Mo2Mn4InAl (R-3m) was studied in r²SCAN, where its net magnetization equals 1.39 μB/atom.

Within r²SCAN, KBiF4 (R-3m) is found to have a net magnetization of 0.00 μB/atom.